First-principles data

When RhSr$_2$(311) (space group Fm$\bar{3}$m, cubic) (10.9 Å thick) is calculated with HSE06, the theoretical E$_g$ is 0.00 eV.
We ran r2SCAN+U on FeSn2F6 (space group P21/c) and found that its Fe–F nearest-neighbor distance is 2.03 Å and its Sn–F nearest-neighbor distance is 2.07 Å.
We ran r2SCAN on Pt6Ge5 (space group P21/m) and found that its worst-axis ρ$_{0λ}$ is 63.6 ×10⁻¹⁶ Ω m².
We ran HSE06 on an O interstitial defect neighboring a vacant Ge site (O$_{\mathrm{i}}$–Va$_{\mathrm{Ge}}$) in zincblende Si$_{0.5}$Ge$_{0.5}$ (ordered alloy structure) (remark: v_Ge–O_i can rearrange into a lower defect; v_Ge(0) can rearrange into a lower defect) and found that its E$_b$ (Va$_{\mathrm{Ge}}^{0}$ + O$_{\mathrm{i}}^{0}$ ⇌ (Va$_{\mathrm{Ge}}$-O$_{\mathrm{i}}$)$^{0}$, positive means attraction) is 2.57 eV.
When C$_4$H$_{12}$BrP (space group P6$_3$mc, hexagonal) is calculated with r2SCAN+rVV10, the hydrostatic pressure coefficient of the energy gap is 299 meV/GPa, the theoretical volumetric deformation potential of the energy gap is -2.33 eV, the theoretical rate of change of the minimum vertical gap with the natural logarithm of volume is -2.37 eV and the bulk modulus (K) is 7.8 GPa.
We ran r2SCAN on NbSr$_5$N$_5$ (space group Pbcm, orthorhombic) and found that its average QTAIM charge of Sr is 1.42 e, its average QTAIM charge of Nb is 2.15 e and its average QTAIM charge of N is -1.85 e.
We ran r2SCAN + SOC on Ni$_8$Fe$_2$Nb (space group C2/m, monoclinic) and found that its Nb orbital moment for magnetization along the b axis is -0.007 μ_B.
When holes in chalcopyrite CdSnP2 (space group I-42d) is calculated with HSE06 + SOC, the maximum power factor per unit relaxation time (PF/τ) at 300 K is 12 ×10¹⁰ W/(m K² s), the maximum power factor per unit relaxation time (PF/τ) at 600 K is 38 ×10¹⁰ W/(m K² s) and the maximum power factor per unit relaxation time (PF/τ) at 900 K is 68 ×10¹⁰ W/(m K² s).